1. NdOs2Al2B (P4/mmm): PET-OMat-S (machine-learned potential) single-crystal elastic constant C44 71.51 GPa, Poisson's ratio (Voigt–Reuss–Hill average) 0.231, longitudinal acoustic velocity (polycrystalline average) 5.328 km/s, polycrystalline shear wave velocity 3.150 km/s, elastic-constant Debye temperature T$_{D}$ 406.9 K
2. GaGeTe (R-3m), at 600 K: r²SCAN+rVV10 100 × F$_{cubic}$/F$_{harmonic}$ at classical thermal displacements 23, percent of heat-carrying phonon scattering due to four-phonon processes 16, wave-like tunneling share of κ$_{L}$ in percent 1
3. RbGeB$_{3}$O$_{7}$ (Pna2$_{1}$, #33): r²SCAN with spin–orbit coupling valence-band spin splitting 0.00 meV, spin-orbit-induced spin splitting in the conduction band 0.00 meV
4. Si$_{2}$C$_{3}$H$_{6}$Cl$_{4}$ (P$\bar{1}$, #2): r²SCAN+rVV10 electron effective mass at 18° from [1$\bar{1}$$\bar{1}$] 1.2 m_e, electron effective mass at 11° from [11$\bar{1}$] 1.3 m_e, electron effective mass at 12° from [101] 2.8 m_e
5. Cr-Co-Ir compound Cr$_{2}$CoIr (Pmm2, #25): r²SCAN electric field gradient (EFG) V$_{zz}$ at cobalt nuclei 1.92 ×10²¹ V/m², EFG asymmetry parameter η at the Co site 0.56, magnitude of e²qQ/h at the Co site 19.5 MHz, highest-frequency Co NQR line 4.04 MHz
6. cesium calcium cadmium sulfide (Cs$_{2}$CaCd$_{2}$S$_{4}$) (C2/m, #12): HSE (remark: without LO-TO splitting) highest optical phonon frequency at Γ 294 cm^-1
7. Cu2S (P43212), As on S's site, in the growth that favours it most: r²SCAN with HSE06 band edges (remark: further charges may be stable) defect formation energy ΔH$_{D}$,q (q = -1, E$_{F}$ = E$_{V}$) 1.67 eV
8. chromium tin selenide (Cr$_{3}$Sn$_{2}$Se$_{8}$) (C2/m, #12): r²SCAN avg. on-site spring constant k of Cr 146 N/m, avg. on-site spring constant k of Sn 117 N/m, avg. on-site spring constant k of Se 102 N/m
9. Y-Pt-Ag compound Y$_{5}$Pt$_{2}$Ag (I4/mcm, #140): r²SCAN mean net atomic charge of Y from Bader analysis 1.46 e, mean net atomic charge of Pt from Bader analysis -2.52 e, mean net atomic charge of Ag from Bader analysis -2.15 e
10. V-Mo-Al compound V$_{2}$Mo$_{8}$Al (C2/m, #12): r²SCAN bare intraband plasma frequency ħω_p 3.27 eV, lowest unscreened intraband plasma energy over electric-field directions 3.05 eV, position of the lowest plasmon resonance 23.74 eV, LSPR quality factor −ε′/ε″ (λ = 633 nm) 0.10, solar absorptance α$_{s}$ (opaque) 34 %, T$_{lum}$ (film thickness 10 nm) 14 %
11. MnZr(AsO4)2 (I-4m2), at 600 K: r²SCAN+U median phonon MFP for thermal transport 11 nm, median speed of heat-carrying phonons 3.3 km/s, median τ of heat-carrying phonons 2.8 ps
12. rubidium platinum arsenide (Rb$_{2}$PtAs$_{2}$) (Cmcm, #63): r²SCAN+rVV10 E$_{form}$ -0.60 eV per atom
13. PuCm$_{6}$O$_{12}$ (R$\bar{3}$, #148): HSE theoretical bandgap energy 0.00 eV
14. Zn$_{3}$Mg$_{3}$Se$_{4}$Te$_{2}$ (P3m1, #156): HSE theoretical bandgap energy 1.92 eV
15. ZrPt3 on Ge(110): r²SCAN with HSE06 band edges (remark: this method failed its lab check) Φ$_{Bn}$ 0.54 eV, Φ$_{Bp}$ 0.11 eV
16. zinc manganese indium sulfide (ZnMnIn$_{4}$S$_{8}$) (Cm, #8): r²SCAN+rVV10 site-averaged Mn spin moment (incl. induced contributions) 5 Bohr magnetons
17. Sc-Ni-Pt compound Sc$_{2}$NiPt$_{3}$ (Cmmm, #65): r²SCAN elastic stiffness C11 256 GPa, elastic stiffness C12 132 GPa, elastic stiffness C13 153 GPa, elastic stiffness C22 260 GPa, elastic stiffness C23 131 GPa, elastic stiffness C33 269 GPa
18. β-Si3N4 (P63/m), interstitial Pt: r²SCAN with HSE06 band edges (remark: further charges may be stable) no. of unpaired e⁻ (charge +2) 0.00, no. of unpaired e⁻ (charge +1) 1, no. of unpaired e⁻ (charge 0) 0.00, no. of unpaired e⁻ (charge -2) 0.00
19. NbW9 (R-3m), (10-17) surface: r²SCAN work function Φ 4.52 eV
20. Rb$_{2}$N$_{2}$F (C2/m, #12): HSE volume per atom 22.2 Å^3/atom
21. Ba11Bi9O30 (P-1): r²SCAN occupation n_2p per O atom 5.1, mean energy of the filled oxygen 2p states measured from the Fermi level -2.64 eV
22. Pt4Ru5 (I4/mmm): GGA-PBEsol (remark: doubtful: the k-mesh, or the interpolation on it, may be too coarse) electronic density of states near the Fermi level (within about 0.2 eV) 1.150 states/eV per atom
23. titanium vanadium telluride (TiV$_{2}$Te$_{6}$) (C2/m, #12): r²SCAN+rVV10 theoretical bandgap energy 0.00 eV
24. NbCrP (Pnma), (100) surface, ending in P over Cr: r²SCAN mean tensile surface stress (τ$_{11}$ + τ$_{22}$)/2 2.6 N/m